Simulation summary

Q: What does PBE give for MnFePtNi (P4mm) (remark: not the ground state)?
A: The volume of the unit cell (4 atoms) is 53.52 Å³.

Q: What does r2SCAN give for YRh (Pnma)?
A: The volume of the unit cell is 167.5 Å³ and the number of formula units Z is 4.

Task: estimate the PET-OMAD-S (machine-learned potential) result for CdHg3Se3Te (R3m, #160).
Answer: volume of the unit cell (hexagonal axes) 721.7 Å³ and number of formula units Z 3

Q: What does r2SCAN give for Sc2InAl2N5 (R-3m, #166)?
A: The volume of the unit cell (hexagonal axes) is 311.2 Å³ and the number of formula units Z is 3.